| compound | symmetry | system | theory | result |
|---|---|---|---|---|
| Cs₂HgO₂(110) | I4/mmm | outermost layer Cs₂HgO₂, subsurface Cs₂HgO₂, from the bulk band edges | r2SCAN+rVV10 | surface electron affinity 1.5 eV |
| MnP₂O₆ (manganese(II) metaphosphate) | C2/c | (100)-oriented surface, outermost layer O, subsurface O and O, from the bulk band edges | r2SCAN+U | surface electron affinity 3.1 eV |
| In6Ga2TeSe7 | - | neutral Te-on-Ga antisite (next to 1 In, 1 Se and 2 Te) in a sheet, 32-atom cell | DFT-PBEsol | electron affinity 4.9 eV |
| Sr₂SeBr₂ | R-3m | 2D slab, N = 2 layers | DFT (r2SCAN) | surface electron affinity 3.1 eV |
| KNa2P3O9 | P-1 | (100) surface, ending in O over KO2, from the bulk band edges | hybrid DFT (HSE06) | surface electron affinity 0.8 eV |
| PF₅ (phosphorus pentafluoride) | I4/m | (110)-oriented surface, outermost layer F, subsurface F and PF, from the bulk band edges | r2SCAN+rVV10 | surface electron affinity 3.2 eV |
| LaMgB₃O₇(221) | Cmme | outermost layer a half layer of O, subsurface B, from the bulk band edges | DFT (r2SCAN) | surface electron affinity 2.4 eV |
| AgSc(SO₄)₂(110) | C2/m | outermost layer O, subsurface S and O, from the bulk band edges | hybrid DFT (HSE06) | surface electron affinity 4.6 eV |
| C₈H₄ClN₂OTl(011) | P2₁/c | outermost layer N (out of ON), subsurface a half layer of C, TlCl, O, O (out of ON) and C, from the bulk band edges | r2SCAN+rVV10 | surface electron affinity 2.6 eV |
| Cs3Au2Br | P4/mmm | (110) surface, 8.9 Å film | DFT (r2SCAN) | surface electron affinity 1.8 eV |
| Ca₂ZrO₄(010) | Pbam | 4.9-Å-thick slab | DFT (r2SCAN) | surface electron affinity 1.3 eV |
| rhombohedral gadolinium oxyfluoride(01-12) | - | outermost layer OF, subsurface Gd, from the bulk band edges | hybrid DFT (HSE06) | surface electron affinity 0.9 eV |
| Ba₂FeTaO₆ (barium iron tantalate) | Fm-3m | (100)-oriented surface, outermost layer a half layer of Ba₂O₂, subsurface FeTaO₄, from the bulk band edges | hybrid DFT (HSE06) | surface electron affinity 1.3 eV |
| Cu₂HgGeS₃Te(010) | Cm | 4.0-Å-thick slab | rev-vdW-DF2 | surface electron affinity 4.6 eV |
| CdZn₃Se₂Te₂(11-20) | R3m | 8.4-Å-thick slab | vdW-DF3-opt1 | surface electron affinity 4.1 eV |
| CaFeO2 | P-421m | (101) surface, ending in O over Fe, from the bulk band edges | r2SCAN+U | surface electron affinity 2.5 eV |
| Sn₂OFBr(110) | Cmme | 5.1-Å-thick slab | DFT (LDA) | surface electron affinity 2.9 eV |
| Y₂ZnS₄(100) | Pnma | outermost layer Y, subsurface 2 S, from the bulk band edges | hybrid DFT (HSE06) | surface electron affinity 3.7 eV |
| Th₂N₂Te(103) | I4/mmm | outermost layer N, subsurface Th₂Te, from the bulk band edges | hybrid DFT (HSE06) | surface electron affinity 2.2 eV |